Calculated properties

Within AFQMC on cohesion (against r²SCAN), wurtzite AlN (space group No. 186) is found to have a correction by AFQMC to the cohesive energy of 0.02 eV per atom.

Within AFQMC on cohesion (against r²SCAN), Ag2HgSiTe4 (space group I-42m) is found to have a correction by AFQMC to the cohesive energy of 0.06 eV per atom.

Within AFQMC on cohesion (against r²SCAN), monoclinic Ge1 N3 P1 (space group No. 9) is found to have a correction by AFQMC to the cohesive energy of 0.07 eV per atom.

Within AFQMC on cohesion (against r²SCAN), RuSi4P4 (space group P1) is found to have a correction by AFQMC to the cohesive energy of 0.15 eV per atom.

Within AFQMC on cohesion (against r²SCAN), cubic ordered In0.25Al0.75P (space group No. 215) is found to have a correction by AFQMC to the cohesive energy of 0.08 eV per atom.